DFT results

DFT (PBEsol) run on InGa4Al2Sb7 (R3m) finished: unit-cell volume (hexagonal axes, Z = 3) = 1242 Å³, volume per atom = 29.58 Å³
DFT (PBEsol) run on SnSi2 (I-4m2) finished: unit cell volume = 293.1 Å³, number of formula units Z = 4
rSCAN run on half-Heusler GeHfPt finished: unit cell volume = 230.2 Å³, number of formula units Z = 4, volume per atom = 19.18 Å³
AM05 run on Mo2NbRu (P4/mmm, tetragonal) finished: cell volume = 61.24 Å³, number of atoms in the cell = 4
DFT (r2SCAN) run on Mo2Ta (Cmmm, orthorhombic) finished: volume of the unit cell = 196.3 Å³, number of formula units Z = 4
DFT (PBEsol) run on Ag4Ba3Se6Sr (Cm, monoclinic) finished: cell volume = 744.3 Å³, number of formula units Z = 2
mBEEF run on CdCl6Cs2Sr (Fm-3m, cubic) finished: volume of the unit cell = 1340 Å³, number of formula units Z = 4
rev-vdW-DF2 run on monoclinic O49W18 finished: unit cell volume = 893.8 Å³, number of formula units Z = 1, volume per atom = 13.34 Å³